Q: What does r2SCAN give for hcp Cd?
A: The unit cell volume (2 atoms) is 43.55 Å³.

Q: What does r2SCAN+rVV10 give for PtSi2P4 (space group P-3m1)?
A: The unit cell volume (Z = 1) is 143.5 Å³.

Task: estimate the MACE-MPA-0 (machine-learned potential) result for AgAl4 (space group P-6m2).
Answer: unit-cell volume 166.5 Å³ and number of atoms in the cell 10

Q: What does HSE06 give for B2 LaAg?
A: The unit-cell volume is 56.71 Å³ and the number of atoms in the cell is 2.

Task: estimate the HSE06 result for VSiP (space group P4/nmm).
Answer: unit cell volume 77.38 Å³ and number of formula units Z 2

Task: estimate the r2SCAN result for Cs3LiS2 (space group P21/m).
Answer: unit cell volume 423.5 Å³ and number of formula units Z 2

Q: What does SevenNet-0 (machine-learned potential) give for Pb4SnS3Te2 (space group I4mm)?
A: The unit-cell volume is 602.0 Å³ and the number of formula units Z is 2.

Q: What does PBE+U give for GdAu9Si2 (space group I41/amd)?
A: The conventional cell volume (48 atoms) is 909.1 Å³.